- La6CoIn2N in No. 2: r2SCAN meta-GGA ΔE_hull 108 meV/atom, cohesive energy Ec 4.37 eV atom⁻¹, N(EF) 0.53 per eV per atom, bare electronic specific heat coefficient γ 12.6 mJ/(mol K²), ρ 6.44 g/cc